Mg3VS4 (space group I4/mmm)
functional: r2SCAN+rVV10
conventional cell volume (Z = 2): 273.4 Å³
volume per atom: 17.09 Å³

BaSrGe4 (space group P2/m)
functional: SevenNet-0 (machine-learned potential)
unit-cell volume: 165.3 Å³
number of formula units Z: 1

Ni4Cu5Ru3 (space group P3m1)
functional: MACE-MPA-0 (machine-learned potential)
cell volume: 147.9 Å³
number of formula units Z: 1

BaRu3Sn6 (space group Cmcm)
functional: r2SCAN
unit cell volume (Z = 4): 957.2 Å³
volume per atom: 23.93 Å³

Ag2HgSnS4 (space group Pc)
functional: r2SCAN+rVV10
unit cell volume (Z = 2): 389.4 Å³

In2Ga2STe5 (space group Cm)
functional: HSE06
volume of the unit cell: 661.1 Å³
number of formula units Z: 2
volume per atom: 33.06 Å³

Ga4Te5S (space group Cm)
functional: r2SCAN
volume of the unit cell (20 atoms): 659.4 Å³

CaCu2Sn2 (space group C2/m)
functional: r2SCAN
unit cell volume (10 atoms): 211.3 Å³